DFT results

Compound  Space group  Case  Functional  Remark  Midgap formation energy [eV]
Mg2Zn3SeS4  I-4m2  Mg on Zn's site, site 4e at 0 0 0.41, in the growth that favours it most  r²SCAN with HSE06 band edges  -  0.02
monoclinic Sr3B6O11F2  P21, no. 4  H in an interstitial position, in the growth environment that most promotes this defect  r²SCAN with HSE06 band edges  -  1.68
AgMg2InS4  I-42m  Co on Mg's site, in the growth that favours it most  r²SCAN with HSE06 band edges  -  0.17
hawleyite (CdS)  -  Cr in an interstitial position, in the growth environment that most promotes this defect  r²SCAN with HSE06 band edges  further charges may be stable  0.99
rhombohedral Sr7Hf(BO3)6  R-3, no. 148  F on the O site, 18f site at (0.01, 0.74, 0.8), most favorable growth conditions for the defect  r²SCAN with HSE06 band edges  further charges may be stable  0.53
monoclinic Bi6ZnO7(PO4)2  C2, no. 5  Zn vacancy, in the growth environment that most promotes this defect  r²SCAN with HSE06 band edges  -  1.11
triclinic Tl2GeSe3  P-1, no. 2  Ge on the Se site, 2i, frac. coords. 0.48 0.6 0.74, growth conditions minimizing the defect's E_form  r²SCAN+rVV10 with HSE06 band edges  further charges may be stable  2.11
Y3Au3Sb4  I-43d  Zr on Y's site, in the growth that favours it most  r²SCAN with HSE06 band edges  further charges may be stable  0.60